crystal; theory; remark; result
bcc sodium(100)/monoclinic Ir₄Si₅(001) interface; r2SCAN+rVV10; -; "separation work 1.50 J m-2; shortest nearest-neighbor distance across the interface 2.83 Å; work function of Na minus that of Ir₄Si₅ -2.06 eV"
Fm-3m K2PtCl6(100) on Pbca HfO2(001); r2SCAN+rVV10; -; "separation work 0.35 J m-2; shortest nearest-neighbor distance across the interface 2.53 Å; interfacial dipole energy -2.06 eV"
brownmillerite-type dicalcium aluminate (010)/ferroelectric orthorhombic hafnium oxide (110) interface; r2SCAN+rVV10; -; "separation work 2.36 J m-2; shortest nearest-neighbor distance across the interface 1.80 Å; interfacial dipole energy 0.57 eV"
Pnma SrZnO2(001) on Pnma LaRhO3(110); r2SCAN+rVV10; -; "separation work 1.52 J m-2; shortest nearest-neighbor distance across the interface 2.02 Å; interfacial dipole energy 1.09 eV"
Fm-3m Au(100) on I41/amd ZrSiO4(110); r2SCAN+rVV10; this method failed a lab check: work of separation; separation work 0.49 J m-2
orthorhombic FeAl₆(001)/hexagonal tungsten diselenide (0001) interface; r2SCAN+rVV10; this method failed a lab check: work of separation; separation work 0.428 J m-2
rhombohedral Bi₃Se₄(0001)/MAX-phase Zr₂InN(0001) interface; r2SCAN+rVV10; -; "separation work 3.60 J m-2; shortest nearest-neighbor distance across the interface 2.64 Å; work function of Bi₃Se₄ minus that of Zr₂InN 0.17 eV"
hexagonal zirconium(0001)/cubic Sc₃InN(111) interface; r2SCAN+rVV10; -; "separation work 4.15 J m-2; shortest nearest-neighbor distance across the interface 2.27 Å; work function of Zr minus that of Sc₃InN -0.0868 eV"